Ag7 Ir1 (Fm-3m), +3% biaxial strain in the (001) plane by r2SCAN => lowest optical phonon frequency at Γ (imaginary shown as negative) 56.78 cm^-1
Be1 Sc1 Si1 (P63/mmc) by r2SCAN => bulk modulus B_0 105 GPa
Ag3 In1 (I4/mmm) by PBEsol => electrical resistivity at 300 K 4.9 uOhm cm
O12 Pu3 Rb2 Zr1 (Cm) by r2SCAN => effective mass of electrons at an angle of 22° to the normal of the ab plane 3.0 m_e, m_e* along b 8.6 m_e, m_e* (2° from [10−1]) 27 m_e
Ba2 Cu4 Se6 U1 (P21/c) by r2SCAN => net magnetic moment μ 0.15 μB per atom
As2Te2Se (R-3m) by r²SCAN+rVV10 shifted to the HSE06 gap => RI (long-wavelength limit) 5.83, high-frequency relative permittivity 34.0, index of refraction at 589 nm 6.83, long-wavelength birefringence 0.835, double refraction for 589 nm light 2.040, photon energy at which the direct absorption coefficient reaches 1 μm⁻¹ 1.03 eV
GaAl3P4 (P-43m), P 2p core level, reference: CoP, in space group 62 by r2SCAN => binding energy with respect to the top of the valence band 127.36 eV, core-level shift -2.14 eV, initial-state contribution to the core-level shift -2.85 eV, screening correction to the initial-state core-level shift 0.71 eV
Al4 Ca2 Ga3 In1 (P-4m2) by r2SCAN => density of states at the Fermi energy 0.25 per eV per atom
F6 Mg1 Ru1 (R-3) by r2SCAN (remark: without LO-TO splitting) => highest phonon wavenumber at q = 0 (without LO–TO splitting) 645 cm^-1
K5 Np1 O5 (C2) by r2SCAN => Np-projected spin moment magnitude from a calculation with spin-orbit coupling 1.62 Bohr magnetons
half-Heusler NbIrSn by r²SCAN + SOC (remark: The undoped crystal's own electrons and holes change the coefficient by 10 μV/K or more up to 10¹⁸ per cm³ at 600 K and up to 10¹⁹ at 900 K, and the second set's often at heavier doping and lower temperature too. Those values, of which some even have their sign reversed, hang on the gap, and on giving electrons and holes the same relaxation time. HSE06 gives these bands a gap of 1.24 eV) => S (undoped, τ ∝ 1/DOS, 600 K) -686 uV/K, S (undoped, τ ∝ 1/DOS, 900 K) -464 uV/K
Rh3 V2 (Immm) by PBEsol => density of states within about 0.2 eV of the Fermi energy 1.064 states/eV per atom, G_VRH 100.7 GPa, aggregate Young's modulus Y (VRH) 267.6 GPa, Hill-averaged Poisson ratio 0.328, longitudinal acoustic velocity (polycrystalline average) 6.202 km s⁻¹, polycrystalline transverse sound velocity 3.136 km s⁻¹
Rb3NpO4(OH)2·3H2O (C2/c) by r2SCAN => largest phonon frequency in the Brillouin zone 3653 cm^-1, highest zone-center longitudinal optical phonon frequency 3653 cm^-1, mean vibrational frequency 808 cm^-1, equivalent Debye temperature for the first phonon frequency moment 1550 K, largest phonon band gap 1099 cm^-1, ZPVE 150.2 meV atom⁻¹
F9 Mg2 Ni1 Tl3 (P-3m1) by r²SCAN+U => ΔE_f -2.78 eV per atom
C12H8Cl2CoN4 (Fdd2) by r²SCAN+rVV10 => cobalt site moment 2.54 Bohr magnetons, chlorine site moment 0.10 Bohr magnetons
Br2 Nb2 S1 Se1 (Imm2) by r2SCAN => number of 4d electrons per niobium atom in filled states 4.0, niobium 4d band centre (filled states only, valence band top at zero) -2.81 eV, number of 4p electrons per selenium atom in filled states 4.2, selenium 4p band centre (filled states only, valence band top at zero) -3.46 eV, number of 3p electrons per sulfur atom in filled states 4.4, sulfur 3p band centre (filled states only, valence band top at zero) -3.60 eV
Se4 Ta1 (P4/mcc) by r2SCAN (remark: has imaginary modes) => phonon ω_min (imaginary modes negative) -49 cm^-1, largest phonon frequency in the Brillouin zone 226 cm^-1
K2PuBr4Cl2 (C2/m) by r²SCAN+rVV10 => net magnetic moment μ 0.44 μB per atom
As4 La2 Ni3 Ru1 (P-4m2) by r2SCAN => nearest-neighbour Ni–As distance 2.39 Å, nearest-neighbour Ru–As distance 2.49 Å, nearest-neighbour La–As distance 3.18 Å
Ag9 Au4 Zn11 (Cmmm) by r2SCAN => density of states at the Fermi energy 0.24 per eV per atom
Bi4 Cl4 O1 S1 Se2 (Cm), +3% uniaxial strain along [001] by PET-OMat-S+D3(BJ) (machine-learned potential) (remark: doubtful: it relaxed to a cell whose proportions differ from the given one's by over 8%; without LO-TO splitting) => highest phonon wavenumber at q = 0 (without LO–TO splitting) 432 cm^-1
La3Pt2Cu4 (C2/m) by r2SCAN => dip position in the reflection spectrum 600 nm, reflectance at the dip 40 %
As6 Sn2 Sr5 (Pbam), diffusion of interstitial Sr, ion charge: 2, path: the easiest by HSE06 on a learned potential's paths => diffusion barrier 0.83 eV
As1 Bi1 Ca1 Mg2 (P3m1) by PBEsol => lowest optical phonon frequency at Γ (imaginary shown as negative) 81.20 cm^-1
Pb3Bi2S6 (Cmcm) by BLYP => ΔE_f -0.47 eV per atom
Al1 Pd3 Zn2 (P-3m1) by r2SCAN => elastic stiffness constant C11 251 GPa, elastic stiffness constant C12 134 GPa, elastic stiffness constant C13 106 GPa, elastic stiffness constant C33 277 GPa, elastic stiffness constant C44 31.9 GPa, elastic stiffness constant C14 38.0 GPa
Ca2NiTe4O10Cl2 (P-1) by r²SCAN+U shifted to the HSE06 gap => photon energy at which the direct absorption coefficient reaches 1 μm⁻¹ 4.58 eV, calculated onset energy in excess of the band gap E_g 0.17 eV, photon energy at which the direct absorption coefficient reaches 10 μm⁻¹ 5.10 eV, direct contribution to the absorption coefficient at 589 nm 0.00 per μm, theoretical maximum power conversion efficiency of a 0.5 μm thick solar cell from direct absorption 0.0 %
Hf1 O2 (Pca21), -2.25% uniaxial strain along [001] by HSE06 => calculated lowest direct bandgap 6.384 eV, directionally averaged hole effective mass (harmonic mean) 1.865 m_e, strain-induced change in total energy 6.354 meV atom⁻¹, uniaxial stress σ (positive in tension) -7.993 GPa [experiment: unstrained Hf1 O2 (phase not stated): smallest direct gap 5.9 eV]
InAl3Sb4 (P-43m), (331) surface by r²SCAN+rVV10 (remark: may be polar) => surface energy γ 0.82 J/m2
rhombohedral YOF, fluorine–oxygen anti-site defect pair, charge: 0 by r2SCAN => close anti-site pair energy 0.55 eV
As2 In1 Na3 (P21/c) by r²SCAN shifted to the HSE06 gap => RI (long-wavelength limit) 3.10, high-frequency relative permittivity 9.60, index of refraction at 589 nm 3.72, long-wavelength birefringence 0.110, double refraction for 589 nm light 0.282, photon energy at which the direct absorption coefficient reaches 1 μm⁻¹ 0.97 eV
Ca1 Ge2 Mg1 O6 (C2/c) by r²SCAN + SOC => r²SCAN energy gap with spin-orbit interaction 3.43 eV